Calculated properties

crystal & symmetry & method & result \\
\hline
CoFeSbO6 & P-31c & r2SCAN+U & second-order elastic constant C$_{11}$ 369 GPa; second-order elastic constant C$_{12}$ 163 GPa; second-order elastic constant C$_{13}$ 127 GPa; second-order elastic constant C$_{33}$ 246 GPa; second-order elastic constant C$_{44}$ 105 GPa; second-order elastic constant C$_{15}$ -7.4 GPa \\
K$_3$OI & Pm-3m, cubic & r2SCAN+rVV10 & second-order elastic constant C$_{11}$ 50.2 GPa; second-order elastic constant C$_{12}$ 10.4 GPa; second-order elastic constant C$_{44}$ 13.6 GPa \\